DFT results

Q: What does DFT (r2SCAN) give for Co2NiInN (P4/mmm)?
A: The conventional cell volume (Z = 1) is 56.15 Å³.

Q: What does PET-OMAD-S (machine-learned potential) give for AgV2Ga4 (#139)?
A: The cell volume V (Z = 2) is 214.6 Å³.

Q: What does DFT-PBEsol give for GdSH (P4/nmm)?
A: The volume of the conventional unit cell (Z = 2) is 91.22 Å³.

Q: What does DFT (r2SCAN) give for ThPaW2B4 (#31)?
A: The conventional cell volume is 219.4 Å³ and the number of atoms in the cell is 16.